| formula | symmetry | system | functional | remark | result |
|---|---|---|---|---|---|
| BaRh2B2 | I4/mmm, #139 | B_i diffusion, path: the easiest | r²SCAN on a learned potential's paths | - | Em 1.95 eV |
| Al2O3 | - | Cl migration by the vacancy mechanism, corundum, on O's site, paired with a vacancy of O, charge +1 | HSE06 hybrid DFT | At the highest saddle the closed shell isn't the lowest electronic state; this method missed its lab check | migration barrier in the (0 0 1) plane 5.05 eV |